Calculated properties

1. tetragonal LaSc2Ga2 in I4/mmm, no. 139: DFT (r2SCAN) logarithmic volume derivative of the magnetic moment 0.26, bulk modulus under hydrostatic loading 65.6 GPa
2. MnMo2O8 in P-1: r2SCAN+U+rVV10 formation energy relative to the convex hull 68 meV per atom, calculated density 4.50 g/cm^3